## Y5Si2O12 (C2/m, #12)
BEEF-vdW results
computed VBM–CBM gap: 0.00 eV

## Li4Sr3Sb4 (Immm, #71), negative charge carriers (e⁻)
r²SCAN+SOC results
remark: The undoped crystal's own electrons and holes change the coefficient by 10 μV/K or more up to 10²⁰ per cm³ at 300 K, up to 10²⁰ at 600 K and up to 10²⁰ at 900 K, and the second set's often at heavier doping and lower temperature too. Those values hang on the overlap, and on giving electrons and holes the same relaxation time. r2SCAN can close a real gap. HSE06 gives these bands no gap
thermopower S with 1e+18 carriers/cm³ at 300 K: -3 μV K⁻¹
thermopower S with 1e+19 carriers/cm³ at 300 K: -4 μV K⁻¹
thermopower S with 1e+20 carriers/cm³ at 300 K: -7 μV K⁻¹
thermopower S with 1e+21 carriers/cm³ at 300 K: -14 μV K⁻¹

## Tl2Se3O7 (P-1, #2)
DFT-r2SCAN results
electron occupation of the 2p subshell per oxygen atom: 4.7
mean energy of the filled oxygen 2p states measured from the valence band edge: -2.66 eV

## Y3IrAg2In3 (P-62m, #189)
DFT-r2SCAN results
remark: metallic, and in good metals electrons carry most of the heat
K/μ: 2.51
longitudinal sound velocity v_L: 3.98 km s⁻¹
v_t: 2.03 km s⁻¹
mean sound velocity v_m: 2.28 km s⁻¹
θ_D: 240 K
minimal lattice thermal conductivity (k_min): 0.56 W/(m·K)

## orthorhombic Ba2SiO4 (Pnma)
DFT-r2SCAN results
mean coefficient of linear thermal expansion at 100 K: 11.5 ppm/K
mean coefficient of linear thermal expansion at 200 K: 14.2 ppm/K
mean coefficient of linear thermal expansion at 300 K: 15.1 ppm/K
mean coefficient of linear thermal expansion at 400 K: 15.6 ppm/K
mean coefficient of linear thermal expansion at 500 K: 15.9 ppm/K

## ScRu6P4 (P-6m2, #187)
DFT-r2SCAN results
avg. Bader vol. (Sc): 10.5 Å3
avg. Bader vol. (Ru): 14.4 Å3
avg. Bader vol. (P): 13.3 Å3

## indium tribromide (C2/m, #12), at 300 K
r²SCAN+rVV10 results
median phonon MFP for thermal transport: 19 nm
median heat-carrier speed: 1.4 km s⁻¹
median lifetime of the phonons responsible for heat conduction: 12 ps

## ordered Hf0.75Zr0.25O2 (P1, #1), substitutional Al on the Zr site (Al_Zr)
r²SCAN with HSE06 band edges results
remark: further charges may be stable
300 K emission peak width (FWHM) for capture of a CBM electron by the 0 charge state: 0.71 eV

## CsCl-type CoSi (Pm-3m)
DFT-r2SCAN results
differential Raman cross section per unit volume of the strongest line: 0 ×10⁻⁹ per cm per sr
Raman scattering efficiency integrated over the whole spectrum: 0 ×10⁻⁹ per cm per sr

## MgAl2(PO4)2(OH)2·8H2O (P-1, #2)
DFT-r2SCAN results
K/μ: 1.69
longitudinal sound velocity v_L: 7.10 km s⁻¹
v_t: 4.08 km s⁻¹
mean sound velocity v_m: 4.53 km s⁻¹
θ_D: 674 K
minimal lattice thermal conductivity (k_min): 2.1 W/(m·K)

## Hf2NiPdSn2 (Pm, #6)
DFT-r2SCAN results
closest Hf–Ni contact distance: 2.61 Å
closest Ni–Sn contact distance: 2.62 Å
closest Hf–Pd contact distance: 2.70 Å
closest Pd–Sn contact distance: 2.70 Å

## ScCrCl6 (C2, #5)
r²SCAN+U+rVV10 results
effective electron mass at 5° to the [101] direction: 3.1 m₀
electron effective mass along b: 9.4 m₀
effective electron mass at 5° to the [10−1] direction: 30 m₀